Al2CdCl8Zn (P1, triclinic)
functional: r2SCAN+D3(BJ)
conventional cell volume: 314.0 Å³
number of formula units Z: 1

TaVSi (P4/nmm)
functional: r2SCAN meta-GGA
conventional cell volume: 87.21 Å³
number of formula units Z: 2

H5Li3Zn (I4/mcm, tetragonal)
functional: DFT (PBE)
conventional cell volume: 328.3 Å³
number of atoms in the cell: 36

F6Ni2Pd (P42/mnm, tetragonal)
functional: r2SCAN+U
conventional cell volume (18 atoms): 217.4 Å³
volume per atom: 12.08 Å³

Al3AsP2 (P3m1, trigonal)
functional: DFT (PBE)
conventional cell volume (Z = 1): 130.7 Å³

Fe19Si11Ti6V4 (P-4, tetragonal)
functional: r2SCAN meta-GGA
conventional cell volume: 456.4 Å³
number of formula units Z: 1

CdZn3SeTe3 (Amm2)
functional: Stillinger-Weber (force field)
conventional cell volume: 451.7 Å³
number of formula units Z: 2

Bi3CaO6 (R-3, rhombohedral)
functional: r2SCAN+rVV10
conventional cell volume (hexagonal axes, Z = 6): 946.8 Å³
volume per atom: 15.78 Å³

Ag2O3S (P21/c, monoclinic)
functional: r2SCAN+D4
conventional cell volume (24 atoms): 344.5 Å³

Li6CS (P-6m2)
functional: DFT (PBE)
conventional cell volume: 101.2 Å³
number of formula units Z: 1

Zn2Hg2STe3 (Cm)
functional: DFT (PBEsol)
conventional cell volume: 461.1 Å³
number of formula units Z: 2

CaCs2Te2 (Ibam, orthorhombic)
functional: r2SCAN meta-GGA
conventional cell volume (20 atoms): 1014 Å³

Ca3O8V2 (C2/m, monoclinic)
functional: PET-OMat-S (machine-learned potential)
conventional cell volume (26 atoms): 356.3 Å³

CoFe4IrSi2 (P-4m2, tetragonal)
functional: DFT-LDA
conventional cell volume (Z = 1): 87.28 Å³

NiSbY (P63/mmc, hexagonal)
functional: mBEEF
conventional cell volume (Z = 2): 125.3 Å³

Ge2Hf2ScSi2Zr (Pm, monoclinic)
functional: DFT (PBEsol)
conventional cell volume (Z = 1): 140.2 Å³

As2Cu2PbSr (P-3m1, trigonal)
functional: r2SCAN meta-GGA
conventional cell volume (6 atoms): 131.2 Å³

BCuSSe (Cc, monoclinic)
functional: HSE06 hybrid DFT
conventional cell volume: 248.1 Å³
number of atoms in the cell: 16

FeMn2Zn (P4/nmm, tetragonal)
functional: r2SCAN meta-GGA
conventional cell volume (8 atoms): 108.8 Å³

ordered InTe0.5Se0.5 (P63mc, hexagonal)
functional: rev-vdW-DF2
conventional cell volume: 265.4 Å³
number of atoms in the cell: 8

ordered Bi2Se0.5Te2.5 (Cm, monoclinic)
functional: rVV10
conventional cell volume: 693.5 Å³
number of atoms in the cell: 20

GeNiZn (Pmmm, orthorhombic)
functional: DFT-LDA
conventional cell volume: 42.58 Å³
number of formula units Z: 1

N2NbSc (P63/mmc, hexagonal)
functional: r2SCAN meta-GGA
conventional cell volume: 86.36 Å³
number of formula units Z: 2
volume per atom: 10.80 Å³

AsF6K (P3m1, trigonal)
functional: r2SCAN+rVV10
conventional cell volume: 122.3 Å³
number of atoms in the cell: 8